DFT results

r2SCAN meta-GGA predicts that LiPrSn [P63mc] (remark: metallic, and in good metals electrons carry most of the heat) has a K/μ of 1.25, a longitudinal acoustic velocity of 4.29 km/s, a speed of sound (transverse waves) of 2.67 km/s, an average sound velocity of 2.94 km/s, a Debye temperature of 296 K and a κ_L,min of 0.61 W/(m·K).
r2SCAN+U gives NaAgMoCl6 [P-31c] a cell volume per atom of 24 Å^3/atom.
r2SCAN meta-GGA gives ZnSn4 [I4/mmm] a R(450 nm) of 82 %, a R(550 nm) of 88 %, a R(633 nm) of 90 % and a R(650 nm) of 90 %.
r2SCAN+rVV10 with HSE06 band edges predicts that the 413 MAX phase AlTi4N3(0001)/orthorhombic Ge2ON2(100) contact (remark: this method failed a lab check: a barrier's change between two metals on one substrate) has a Φ_Bn of 1.34 eV and a Φ_Bp of 3.12 eV.
r2SCAN meta-GGA predicts that NbCoP [Pnma] has a magnetic moment at the Nb site of 0.05 μ_B and a magnetic moment at the Co site of 0.74 μ_B.
r2SCAN with HSE06 band edges predicts that H_i in Cu2In2Se3S [C2] (at the defect's most favorable μ limit) has an E_form (E_F at midgap) of 1.39 eV.
r2SCAN meta-GGA predicts that ScAu2Sn [Fm-3m] has a density of states at the Fermi level of 0.33 per eV per atom.
r2SCAN with HSE06 band edges predicts that ScNi2Ga on Si(110) (remark: this method failed its lab check) has a Φ_Bn of 0.36 eV and a Φ_Bp of 0.76 eV.
r2SCAN meta-GGA gives BaSr2Au9 [R-3m] a ⟨q_Bader⟩(Ba) of 1.38 e, a ⟨q_Bader⟩(Sr) of 1.41 e and a ⟨q_Bader⟩(Au) of -0.47 e.
DFT (PBEsol) predicts that the (30-31) face of Cr3CoBe3B2 [P-62m] has a specific surface energy of 3.4 J m-2.
r2SCAN+rVV10 predicts that Ca2InBi6 [C2/m] has an elastic constant C11 of 47.5 GPa, an elastic constant C12 of 22.5 GPa, an elastic constant C13 of 26.9 GPa, an elastic constant C22 of 64.7 GPa, an elastic constant C23 of 39.4 GPa and an elastic constant C33 of 68.3 GPa.
r2SCAN meta-GGA predicts that W2N [P63/mmc] (at 600 kelvin) has a Λ_median of heat-carrying phonons of 62 nm, a median phonon group velocity (heat-carrying modes) of 2.2 km/s and a thermal-conductivity-weighted median phonon lifetime of 23 ps.
r2SCAN meta-GGA predicts that CdHg3S3Se [R3m] has a cell parameter a of 4.228 Å, a unit cell dimension c of 41.43 Å, a theoretical density of 6.908 g cm⁻³ and a mean NN distance of 2.571 Å.
r2SCAN meta-GGA predicts that NpNiSi3 [I4mm] has a magnitude of the Np spin magnetic moment with spin-orbit coupling of 3.39 μ_B and a net spin moment with SOC of 3.68 μB per formula unit.
r2SCAN meta-GGA predicts that LiAlCr4S8 [F-43m] has a magnetic moment of 0.0 μB/atom.
r2SCAN meta-GGA gives the (010) face of beta-YF3-type GdF3 (7.0-Å-thick slab) a magnetic moment of 1.8 μB/atom.
r2SCAN meta-GGA gives Sr2Cu3Zn5 [P-4m2] a plasma frequency ω_p of 5.27 eV, a root mean square (RMS) electron velocity on the Fermi surface of 7.08 ×10⁵ m/s, a ρλ of 13.1 ×10⁻¹⁶ Ω m², a lowest plasma frequency ω_p of 4.18 eV, a largest principal plasma frequency of 5.73 eV and a ρλ along the most favorable axis of 11.0 ×10⁻¹⁶ Ω m².
r2SCAN meta-GGA predicts that CuMg5O6 [C2/m] has an elastic constant C11 of 302 GPa, an elastic constant C12 of 90.0 GPa, an elastic constant C13 of 76.2 GPa, an elastic constant C22 of 375 GPa, an elastic constant C23 of 77.2 GPa and an elastic constant C33 of 353 GPa.
r2SCAN + SOC predicts that Co4MnSe8 [F-43m] has an orbital magnetic moment of cobalt with spins along the a axis of 0.014 μ_B and an orbital magnetic moment of manganese with spins along the a axis of 0.022 μ_B.
r2SCAN+U gives SnNbMoO6 [P42nm] (at 300 kelvin) a force from third-order IFCs as % of that from second-order IFCs at classical thermal displacements of 15, a Γ_4ph as a percentage of Γ_total for heat-carrying phonons of 4 and a tunnelling contribution as a percentage of thermal conductivity of 3.
r2SCAN meta-GGA gives MgHf2Pd3 [P4/mmm] a D(E_F) with spin-orbit interaction of 0.63 per eV per atom.
r2SCAN+rVV10 predicts that monoclinic NdCuS2(001) covered by hexagonal YGa2(0001) has a shortest distance across the interface of 2.75 Å and an interface dipole potential of -0.86 eV.
r2SCAN+rVV10 predicts that chalcopyrite CaGeN2(001) covered by tetragonal Cu2HgGeS4(001) has an interface separation energy of 1.22 J m-2, a shortest distance across the interface of 1.88 Å and an interface dipole potential of 1.01 eV.
r2SCAN meta-GGA predicts that Ni5ZnB2 [Immm] has an imaginary part of the dielectric constant due to interband transitions at 3 eV of 12 and an imaginary part of the dielectric constant due to interband transitions at 5 eV of 8.3.